Formula; Space group; Functional; net magnetization [μB/atom]
SrPt2Al2; I4/mmm, #139; DFT-r2SCAN; 0.00
δ-FeAl3Si2; Pbcn, #60; DFT-r2SCAN; 0.00
double perovskite Ba2MgTeO6; -; DFT-r2SCAN; 0.00
Cu3GeS4; Pmn21, #31; r2SCAN+rVV10; 0.00